Simulation summary

| Crystal | Symmetry | Method | Remark | Result |
|---|---|---|---|---|
| intermetallic MoAu3 | Fm-3m, no. 225 | DFT (PBE) | not the ground state | volume of the conventional unit cell 280.7 Å³; number of formula units Z 4; volume per atom 17.54 Å³ |
| Si | P21/m, no. 11 | Tersoff (force field) | - | unit-cell volume (10 atoms) 208.3 Å³; volume per atom 20.83 Å³ |
| MgZn3O4 | R3m | DFT (r2SCAN) | - | cell volume V (hexagonal axes) 283.2 Å³; number of atoms in the cell 24 |
| intermetallic Zr7Cr | Cmmm, no. 65 | hybrid DFT (HSE06) | - | cell volume V (16 atoms) 349.3 Å³ |